Crystal  Space group  System  Functional  Remark  Result
CePdSb2  P4/nmm, no. 129  neutral palladium antisite on the antimony site (Pd_Sb) (8-fold site), cell size N_atoms = 32  hybrid DFT (HSE06)  doubtful  density of states within about 0.4 eV of the Fermi level 0.718 states/eV per atom
Ag2IrF8  C2/m  -  r2SCAN+rVV10  has imaginary modes; may be too low, without LO-TO splitting  highest phonon frequency 631 cm-1
gold(111) coating on scheelite-structured lead tungstate (101)  -  -  r2SCAN+rVV10 with HSE06 band edges  -  electron barrier 2.54 eV
Ga7La3Pd4  C2/m, no. 12  -  DFT (r2SCAN)  -  calculated band gap 0.00 eV
Ag3Au12Sc  P4/mmm, no. 123  -  DFT (r2SCAN)  -  reflectance (450 nm) 46 %; reflectance (550 nm) 64 %; reflectance (633 nm) 84 %; reflectance (650 nm) 86 %
O4Pd3Sr  Pm-3n, no. 223  -  DFT (r2SCAN)  -  density 7.83 g/cm³; energy above competing phases -87 meV/atom; cohesive energy 4.49 eV/atom; states at Fermi level 0.14 per eV per atom
B2CY  P4_2/mbc, no. 135  -  DFT (r2SCAN)  -  electrons per atom (filled shells, Y 4d) 1.9; band centre from the Fermi level (filled shells, Y 4d) -3.82 eV; electrons per atom (filled shells, B 2p) 2.4; band centre from the Fermi level (filled shells, B 2p) -4.92 eV; electrons per atom (filled shells, C 2p) 3.3; band centre from the Fermi level (filled shells, C 2p) -5.01 eV
AlLi3  Fm-3m, no. 225  -  hybrid DFT (HSE06)  without LO-TO splitting  highest zone-center phonon frequency 387 cm-1